First-principles data

formula, space group, method, remark, result
Mn₂Fe₅Pd, "Imm2, No. 44", PBEsol, not the ground state, unit cell volume 172.0 Å³; number of atoms in the cell 16
MgCdTeS, "R3m, No. 160", r2SCAN+rVV10, -, volume of the conventional unit cell (hexagonal axes) 341.3 Å³; number of formula units Z 3
Li₂WO₄-II, -, r²SCAN, -, cell volume 1193 Å³; number of atoms in the cell 112; volume per atom 10.65 Å³
NbNi₂Si₂, "Fmmm, No. 69", rMS-RPBEl, -, unit cell volume 256.1 Å³; number of formula units Z 4